DFT results

| crystal | symmetry | functional | result |
|---|---|---|---|
| monoclinic W<sub>2</sub>S<sub>3</sub> | P2<sub>1</sub>/m | GFN1-xTB (tight binding) | cell volume (Z = 2) 170.5 Å³; volume per atom 17.05 Å³ |
| cubic Ag<sub>3</sub>Sn<sub>2</sub>Si<sub>3</sub>P<sub>6</sub> | I-43m | r2SCAN+rVV10 | cell volume 1113 Å³; number of atoms in the cell 56; volume per atom 19.88 Å³ |
| K2CaV4O12 | P4/mmm | PBE+U | cell volume 338.8 Å³; number of atoms in the cell 19 |
| tetragonal Ga<sub>4</sub>SnSb<sub>2</sub>Te | I-42m | PBEsol+D3(BJ) | cell volume (16 atoms) 449.7 Å³ |